First-principles data

r²SCAN+SOC gives electron carriers in Ge₃TeSe₂ (P2₁/m) (remark: The undoped crystal's own electrons and holes change the coefficient by 10 μV/K or more up to 10¹⁸ per cm³ at 300 K, up to 10¹⁹ at 600 K and up to 10²⁰ at 900 K, and the second set's often at heavier doping and lower temperature too. Those values hang on the gap, and on giving electrons and holes the same relaxation time. r2SCAN usually makes a gap too narrow. HSE06 gives these bands a gap of 0.42 eV) a 900 K Seebeck coefficient when doped to 1e+18 carriers per cubic centimeter of -123 uV/K, a 900 K Seebeck coefficient when doped to 1e+19 carriers per cubic centimeter of -169 uV/K, a 900 K Seebeck coefficient when doped to 1e+20 carriers per cubic centimeter of -206 uV/K and a 900 K Seebeck coefficient when doped to 1e+21 carriers per cubic centimeter of -118 uV/K.
DFT-r2SCAN predicts that TlIn₃S₅ (C2/m) (at 300 K) has a lattice heat conductivity of 0.73 W/(m·K), a phonon thermal conductivity of the isotopically pure crystal of 0.73 W/(m·K), a lattice contribution to the thermal conductivity with 100 nm grains of 0.68 W/(m·K), a lattice contribution to the thermal diffusivity of 0.46 mm²/s, a C_V per unit volume of 1.59 MJ/(m³ K) and a heat-capacity-weighted anharmonic linewidth (% of frequency) of 5.9.
DFT-r2SCAN gives LaMgCu₂Ge₂ (P3̄m1) a La-5d N(E_F) per eV per La atom of 0.60, a La-4f N(E_F) per eV per La atom of 0.10, a Cu-3d N(E_F) per eV per Cu atom of 0.14, a Ge-4s N(E_F) per eV per Ge atom of 0.017 and a Ge-4p N(E_F) per eV per Ge atom of 0.52.
DFT-r2SCAN predicts that Y3MgAlS7 (P63) has an ε_s of 15.0.
DFT-r2SCAN predicts that LiSmGe (P6̄2m) has an average Li Bader charge of 0.84 e, an average Sm Bader charge of 1.42 e and an average Ge Bader charge of -2.26 e.
DFT-PBEsol predicts that Pb₂Cd₃STe₄ (R3m) (remark: without LO-TO splitting) has a highest phonon wavenumber at q = 0 (without LO–TO splitting) of 245 cm-1.
DFT-HSE06 predicts that BaFe2As2 (I4/mmm) has a computed VBM–CBM gap of 0.34 eV. In experiments on BaFe2As2 (phase not stated), the band gap is 0 eV (a metal, no gap).
r²SCAN+rVV10 with HSE06 band edges predicts that I41/amd ZrSiO4(100) on P63/m Ba4Ta2O9(10-12) has a VBO (film − the substrate) of -0.858 eV and a CBO (film − the substrate) of 0.0318 eV.
DFT-r2SCAN gives HfTiAuIn (P4mm) a lightness in the CIE L*a*b* color space of 75, a CIELAB a* of -1, a color parameter b* of 4 and a C* (CIELAB color) of 4.
DFT-r2SCAN predicts that CuAlSeS (I2₁2₁2₁) has an E(VB) − E(VB−1) of 0.05 eV.
DFT-HSE06 gives a randomly mixed alloy of HfTe₀.₅₁₉S₁.₄₈₁ (P3̄m1) a computed VBM–CBM gap of 0.96 eV.
PBEsol+SOC predicts that Li₂PtIn (F4̄3m) has a superconducting gap Δ of 0.021 meV, a London penetration length of 34 nm, a superconducting coherence length of 6500 nm, a phonon-enhanced Sommerfeld coefficient of 4.7 mJ/(K² mol of formula units), a N(E_F) for both spins of 0.36 per eV per atom and a plasma frequency of 6.9 eV.